crystal, space group, system, method, result
MnIr7, #139, "vanadium on the manganese site, substituted fraction x = 1/4", DFT (r2SCAN), substitution energy -1.19 eV
KBiW2O8, #15, -, r2SCAN shifted to the HSE06 gap with spin–orbit coupling, refractive index at long wavelengths 2.23; electronic permittivity 4.98; refractive index at 589 nm 2.32; birefringence at long wavelengths 0.078; birefringence at 589 nm 0.093; Abbe number 18
C20H16N2O2, #2, -, hybrid DFT (HSE06), computed least direct gap 3.20 eV; computed band gap with spin-orbit coupling 2.99 eV
TaNbCo2Si2, #115, -, WC, volume 14.5 Å³ per atom
FeCo10B3, Fm-3m, -, DFT (r2SCAN), bulk modulus 224 GPa
CdIn2S4, Fd-3m, -, DFT (r2SCAN), mean linear thermal expansion (1000 K) 9.4 ppm/K; mean linear thermal expansion (1300 K) 9.4 ppm/K
CsPmMgTe3, #11, -, r2SCAN+rVV10, nearest neighbours (Mg–Te) 2.74 Å; nearest neighbours (Pm–Te) 3.08 Å; nearest neighbours (Cs–Te) 3.80 Å
Mg4ZnSe5, #160, -, r2SCAN+rVV10 and r2SCAN, electron Frohlich coupling 0.659; electron polaron binding 26 meV; electron polaron mass 0.22 m_e; hole Frohlich coupling 1.73; hole polaron binding 69 meV
BaLaNi2Sb2, #164, -, r2SCAN+rVV10, volume 25.6 Å³ per atom
AgNi6S8, #148, -, DFT (r2SCAN), log moment slope with log volume 1.81; hydrostatic bulk modulus 54.9 GPa
Hf2NbV5S12, #1, (001) plane strained biaxially by +2.4%, hybrid DFT (HSE06), lowest optical phonon at the zone centre (negative if imaginary) 62.88 cm⁻¹
CaZnO2, #33, "N_O, under growth conditions most conducive to the defect, on the 4a site at (0.1, 0.14, 0.45)", r2SCAN with HSE06 band edges, formation energy with Fermi level at valence band top (charge +1) 1.60 eV; formation energy with Fermi level at valence band top (charge 0) 2.61 eV; formation energy with Fermi level at valence band top (charge -1) 4.81 eV
KNaHfF6, #163, -, DFT (r2SCAN), mean Bader charge (K) 0.92 e; mean Bader charge (Na) 0.91 e; mean Bader charge (Hf) 2.89 e; mean Bader charge (F) -0.79 e
ZnIn2SnP4, I-42m, (211) surface, DFT (r2SCAN), surface energy 0.83 J/m²
vacancy-ordered double perovskite Rb2SnBr6, -, holes, HSE06 with spin–orbit coupling, highest power factor over relaxation time (300 K) 15 ×10¹⁰ W/(m K² s); highest power factor over relaxation time (600 K) 30 ×10¹⁰ W/(m K² s); highest power factor over relaxation time (900 K) 37 ×10¹⁰ W/(m K² s)
BiAuO3, #57, at T = 300 K, DFT (r2SCAN), frequency below which heat is carried in 100 nm grains (50%) 52 cm-1; frequency below which heat is carried in 100 nm grains (90%) 307 cm-1
Y2CuAs, #38, -, DFT (r2SCAN), elastic constant (C44) 49.2 GPa; elastic constant (C55) 54.9 GPa; elastic constant (C66) 77.0 GPa
high-temperature LaIr2Si2, -, -, PBEsol with spin–orbit coupling, plasma energy 3.7 eV; root mean square Fermi speed 0.43 ×10⁶ m/s; coupling weighted logarithmic mean phonon energy 14 meV; coupling weighted root mean square phonon energy 21 meV; lambda times mean square phonon energy 220 meV²; phonon energy below which half of lambda lies 13 meV
C18H10Cl2, P-1, -, r2SCAN+rVV10 shifted to the HSE06 gap, computed onset above band gap 0.05 eV; onset of direct absorption at 10 per μm 2.13 eV; direct absorption at 589 nm 8.3 per μm; efficiency of an ideal solar cell 0.5 μm thick by direct absorption 18.9 %
HfMoN2, #187, -, DFT (r2SCAN), volume 11.0 Å³ per atom
Y3AlS6, #36, -, r2SCAN shifted to the HSE06 gap, refractive index at 589 nm (along a) 2.50; refractive index at 589 nm (along b) 2.44; refractive index at 589 nm (along c) 2.48
K3Fe2(PO4)3, C2/c, -, r2SCAN+U, distance to the next valence band of its spin 0.00 eV
Hf5Mn7, #164, -, DFT (r2SCAN), largest spin moment within a sphere 3.25 μB
MgHgSe2, P3m1, at 300 K, r2SCAN+rVV10, frequency below which heat is carried (50%) 59 cm-1; frequency below which heat is carried (90%) 93 cm-1